Within HSE06, A-type Lu2O3 (P-3m1) is found to have a conventional cell volume of 63.97 Å³, a number of formula units Z of 1 and a volume per atom of 12.79 Å³.
Within PBE, TiZrO4 (#125) is found to have a conventional cell volume of 129.2 Å³ and a number of formula units Z of 2.